First-principles data

| compound | space group | method | result |
|---|---|---|---|
| Ho3CuSiS7 | P63 | r²SCAN | ΔE_f -1.77 eV atom⁻¹ |
| ScZrP2 | P4/mmm | HSE06 | lowest q = 0 optical phonon frequency ν_opt (minus sign if imaginary) 141.1 cm-1 |
| Rb3Tl2NpSe6 | C2/m | r2SCAN+rVV10 | calculated band-gap energy (incl. SOC) 0.00 eV |
| RhPd | P-3m1 | HSE06 | V/N 14.3 A^3/atom |